DFT (r2SCAN) predicts that post-perovskite MgGeO3 in Cmcm (-2% biaxial strain in the (010) plane) has a lowest zone-centre optic mode frequency (negative when imaginary) of 128.8 cm-1, a mean clamped-ion dielectric constant of 3.581 and a static refractive index n(0) averaged over directions of 1.892. As measured, unstrained MgGeO3 (phase not stated) has a refractive index of 1.741 (at 589 nm, least principal value).
PET-OMat-S (machine-learned potential) predicts that SrP3 in #12 has a lowest zone-centre optic mode frequency (negative when imaginary) of 74.56 cm-1.
rVV10 gives C13H9BrN2O2Se in P21/c a lowest zone-centre optic mode frequency (negative when imaginary) of 15.26 cm-1.
DFT (r2SCAN) gives AgIn2NiBiSb in #5 (at 4 GPa) a lowest zone-centre optic mode frequency (negative when imaginary) of 28.41 cm-1.
SG4 predicts that AuAlS2 in #166 has a lowest zone-centre optic mode frequency (negative when imaginary) of 85.95 cm-1.
DFT (r2SCAN) predicts that Ta4Au in Fmmm (-2% biaxial strain in the (010) plane) has a lowest zone-centre optic mode frequency (negative when imaginary) of 18.27 cm-1.
DFT (PBEsol) predicts that Ti2MoAu in Fm-3m has a lowest zone-centre optic mode frequency (negative when imaginary) of 160.1 cm-1, a λ_ep of 0.402 and an electron mean free path λ (300 K) of 4.068 nm.
DFT (PBEsol) predicts that L12 TaRh3 in Pm-3m (-2.4% uniaxial strain along [110]) has a lowest zone-centre optic mode frequency (negative when imaginary) of 129.5 cm-1.